First-principles data

[DFT (PBEsol)] β-Ge3N4 (P63/m) (remark: doubtful: two programs disagree under PBEsol): κl,avg (300 K) = 47.48 W/m-K, lattice thermal conductivity perpendicular to the c axis at 300 K = 29.69 W/m-K, κL,c(300 K) = 83.05 W/m-K, isotropic average of the lattice thermal conductivity tensor at 300 K in the absence of isotopic disorder = 53.83 W/m-K